Simulation summary

Na5Nd4Si4O16F (space group I-4); r2SCAN (remark: 4f levels left out); energy above the hull (EAH) 0.0 meV per atom; crystal density 4.60 g/cm3
C7H7KO6S (space group P-1); r²SCAN+rVV10; energy above the hull (EAH) 145 meV per atom; E_coh per atom 4.90 eV per atom; crystal density 1.88 g/cm3
SrV2O6 (space group P-31m); r2SCAN; energy above the hull (EAH) 80 meV per atom; E_coh per atom 5.87 eV per atom; crystal density 4.15 g/cm3
LiGaCrO4 (space group C2/c); r²SCAN+U; energy above the hull (EAH) 96 meV per atom; crystal density 4.59 g/cm3
Cs3KMo2S8 (space group P-3m1); r²SCAN+rVV10; energy above the hull (EAH) 45 meV per atom; E_coh per atom 3.97 eV per atom; crystal density 3.18 g/cm3
NaMgUBr6 (space group P-31c); r²SCAN+U; energy above the hull (EAH) 33 meV per atom; crystal density 4.39 g/cm3
KC3O5N4H (space group P-1); r2SCAN; energy above the hull (EAH) 711 meV per atom; E_coh per atom 4.53 eV per atom; crystal density 2.04 g/cm3
Zn2GaSbO6 (space group R3); r2SCAN; energy above the hull (EAH) 42 meV per atom; E_coh per atom 4.25 eV per atom; crystal density 6.66 g/cm3; spin-orbit-corrected formation energy per atom -1.710 eV per atom
CdSn2F6·6H2O (space group P-1); r²SCAN+rVV10; energy above the hull (EAH) 0.0 meV per atom; E_coh per atom 3.71 eV per atom; crystal density 3.19 g/cm3; spin-orbit-corrected formation energy per atom -1.532 eV per atom
CsMgCrCl6 (space group P312); r²SCAN+U+rVV10; energy above the hull (EAH) 37 meV per atom; crystal density 2.64 g/cm3
Ge (space group P42/mnm); r2SCAN; energy above the hull (EAH) 112 meV per atom; E_coh per atom 3.77 eV per atom; crystal density 4.64 g/cm3 [measured: Ge (Fd-3m): cohesive energy 376.6 kJ/mol (enthalpy of atomization); Ge (cubic, Fd-3m): density 5.323 g/cm³ (298 K)]
Cu2CoF6 (space group P-1); r²SCAN+U; energy above the hull (EAH) 87 meV per atom; crystal density 4.75 g/cm3
Ag2HgZnF6 (space group P21/c); r2SCAN; energy above the hull (EAH) 20 meV per atom; E_coh per atom 3.01 eV per atom; crystal density 7.10 g/cm3; spin-orbit-corrected formation energy per atom -1.702 eV per atom
C11H20N2O2 (space group Pc); r²SCAN+rVV10; energy above the hull (EAH) 75 meV per atom; E_coh per atom 4.48 eV per atom; crystal density 1.19 g/cm3
Li2TlBi3S6 (space group C2/m); r2SCAN; energy above the hull (EAH) 25 meV per atom; E_coh per atom 3.19 eV per atom; crystal density 5.91 g/cm3; spin-orbit-corrected formation energy per atom -0.613 eV per atom
RaCaFe4O8 (space group P-31m); r²SCAN+U; energy above the hull (EAH) 0.0 meV per atom; crystal density 5.17 g/cm3; spin-orbit-corrected formation energy per atom -2.174 eV per atom
AgBCl4 (space group P-42c); r²SCAN+rVV10; energy above the hull (EAH) 57 meV per atom; E_coh per atom 3.40 eV per atom; crystal density 2.81 g/cm3
Cd2RuF8 (space group C2/m); r2SCAN; energy above the hull (EAH) 46 meV per atom; E_coh per atom 3.62 eV per atom; crystal density 5.15 g/cm3
NaClF4 (space group I-4m2); r2SCAN; energy above the hull (EAH) 45 meV per atom; E_coh per atom 2.42 eV per atom; crystal density 2.49 g/cm3
Ba2NdCu2NbO8 (space group P4/mmm); r2SCAN (remark: 4f levels left out); energy above the hull (EAH) 0.0 meV per atom; crystal density 6.77 g/cm3; M_tot (excl. 4f) 0.00 μB per formula unit
ZnAl2Se4 (space group I-4); r2SCAN; energy above the hull (EAH) 0.0 meV per atom; E_coh per atom 3.67 eV per atom; crystal density 4.27 g/cm3 [measured: density 4.37 g/cm³ (chalcopyrite type)]
C7H11NNiO8 (space group P-1); r²SCAN+U+rVV10; energy above the hull (EAH) 109 meV per atom; crystal density 1.98 g/cm3
C30H10Eu4O26 (space group P-1); r²SCAN+rVV10; energy above the hull (EAH) 142 meV per atom; E_coh per atom 5.89 eV per atom; crystal density 3.09 g/cm3
BaCa2(AsO4)2 (space group R-3); r2SCAN; energy above the hull (EAH) 19 meV per atom; E_coh per atom 5.15 eV per atom; crystal density 4.68 g/cm3